First-principles data

| formula | symmetry | method | remark | result |
|---|---|---|---|---|
| ScInN2 | P3m1, no. 156 | GGA-PBE | - | cell volume 61.82 Å³; number of formula units Z 1 |
| W2Ru2Cu3Ni | Fmmm, no. 69 | MACE-MPA-0 (machine-learned potential) | - | unit cell volume 424.7 Å³; number of atoms in the cell 32 |
| Mn5Sn(PO4)6 | P1, no. 1 | r2SCAN+U | - | unit cell volume (36 atoms) 442.8 Å³ |
| K2ZnSiS4 | I-4, no. 82 | r²SCAN | - | unit-cell volume 390.6 Å³; number of formula units Z 2 |
| Al3In | I4/mmm | PET-OMat-S (machine-learned potential) | - | cell volume (8 atoms) 154.5 Å³ |
| Cr3Si (trichromium silicide) | Fm-3m, no. 225 | GGA-PBE | doubtful | cell volume 189.3 Å³; number of atoms in the cell 16; volume per atom 11.83 Å³ |
| ZnAl2SnN4 | I-4, no. 82 | PET-OMAD-S+D3(BJ) (machine-learned potential) | - | volume of the unit cell 185.8 Å³; number of atoms in the cell 16 |
| Al2PAs | R3m, no. 160 | PBE+D4 | - | unit cell volume (hexagonal axes) 258.0 Å³; number of formula units Z 3 |
| Mn2Fe3Al4 | I4/mmm, no. 139 | r²SCAN | - | unit cell volume (18 atoms) 233.6 Å³ |
| B20 RuGe | P213 | vdW-DF2 | - | cell volume V 130.3 Å³; number of formula units Z 4 |
| Cd2ZnS3 | P3m1 | GGA-PBEsol | - | unit cell volume (6 atoms) 137.3 Å³; volume per atom 22.88 Å³ |
| ZrV2WN2 | P4mm, no. 99 | PET-MAD-S 1.6 (machine-learned potential) | - | cell volume 71.29 Å³; number of atoms in the cell 6; volume per atom 11.88 Å³ |
| Ta2Rh2In | I4/mmm, no. 139 | PET-OMat-S (machine-learned potential) | - | cell volume V (10 atoms) 172.1 Å³ |
| LaMnB4C | Cmmm, no. 65 | r²SCAN | - | unit cell volume 302.1 Å³; number of atoms in the cell 28 |
| BaAl | P-1, no. 2 | GGA-PBEsol | - | unit cell volume (Z = 4) 271.0 Å³ |
| B1 burnt lime | - | rVV10 | - | cell volume 112.2 Å³; number of formula units Z 4 |
| SrZnRuO4 | I4mm, no. 107 | revPBE | - | cell volume V 185.7 Å³; number of atoms in the cell 14 |
| MnSbS2Cl | Pnma, no. 62 | HSE | not the ground state | unit cell volume (Z = 4) 459.0 Å³ |
| Cu7Ge | Fm-3m, no. 225 | DFT-LDA | - | unit cell volume (32 atoms) 361.6 Å³; volume per atom 11.30 Å³ |
| CdPb4Se5 | I-4m2, no. 119 | PET-MAD-S 1.6 (machine-learned potential) | - | cell volume V (20 atoms) 742.8 Å³; volume per atom 37.14 Å³ |
| TiVInC | P63mc, no. 186 | WC | - | unit cell volume 110.8 Å³; number of formula units Z 2 |
| ZrGeO4 (zirconium orthogermanate) | P21/c, no. 14 | rigid-ion Morse (force field) | - | unit cell volume 122.3 Å³; number of atoms in the cell 12 |
| Co4NiPtGa6 | I4/mmm, no. 139 | HSE | - | unit-cell volume (Z = 2) 291.6 Å³ |
| InGa4SbP4 | Cm, no. 8 | GGA-PBEsol | - | unit cell volume 452.3 Å³; number of formula units Z 2; volume per atom 22.61 Å³ |
| Nb3Au | Cmmm | r²SCAN | - | unit cell volume 141.7 Å³; number of atoms in the cell 8 |
| Si2N | P42/mnm, no. 136 | PET-OMAD-S (machine-learned potential) | - | volume of the unit cell 109.4 Å³; number of atoms in the cell 6 |
| Sr3Ir | Pnma, no. 62 | r2SCAN+rVV10 | - | cell volume V 556.6 Å³; number of formula units Z 4 |
| Rh6Si2B | P-62m, no. 189 | r²SCAN | - | unit-cell volume 112.0 Å³; number of formula units Z 1 |
| Ti3TaSi4 | Pm | r²SCAN | - | volume of the unit cell 118.3 Å³; number of atoms in the cell 8 |
| SrCaO4 | P2/c | r²SCAN | - | unit-cell volume 166.0 Å³; number of formula units Z 2 |
| AlGa3Te4 | Pm-3m, no. 221 | HISS | - | cell volume V 197.3 Å³; number of formula units Z 1; volume per atom 24.66 Å³ |
| MgCdGe2O4 | R3m, no. 160 | GGA-PBEsol | - | unit cell volume (hexagonal axes) 333.7 Å³; number of formula units Z 3; volume per atom 13.91 Å³ |